Formula  Space group  Functional  Result
Ag7AuGa2Sb  Cm  HSE06  volume of the conventional unit cell (Z = 2) 397.9 Å³; volume per atom 18.09 Å³
Ta2BS  No. 194  r²SCAN+rVV10  conventional cell volume (8 atoms) 111.4 Å³
CoSnN2  P3m1  PBE  unit cell volume (Z = 1) 52.18 Å³
antifluorite K2Te  -  r2SCAN  unit cell volume 548.6 Å³; number of atoms in the cell 12
CdGeTeO6  No. 162  PBEsol  cell volume 230.3 Å³; number of formula units Z 2
Li2RhH3  No. 71  r2SCAN  unit cell volume 102.5 Å³; number of atoms in the cell 12
CaSnSe2  P4/mmm  PBEsol  cell volume (Z = 1) 103.8 Å³
Cs6Po2Se  No. 71  r²SCAN+rVV10  cell volume V 1023 Å³; number of formula units Z 2
Li2Ni3AlO6  C2  PBE+U  unit cell volume 421.4 Å³; number of atoms in the cell 48
Rb2TeCl4Br2  No. 139  HSE06  unit cell volume (18 atoms) 602.5 Å³
IrPtGe  P-62m  HSE06  cell volume 134.7 Å³; number of formula units Z 3
NiV2O5  No. 63  r²SCAN+U  unit-cell volume 351.0 Å³; number of formula units Z 4